Computed values

* BiHo3O3 (#12): r2SCAN unit cell volume 514.6 Å³, number of atoms in the cell 28
* CsCl-type iron monosilicide: HSE06 unit cell volume (Z = 1) 19.94 Å³, volume per atom 9.972 Å³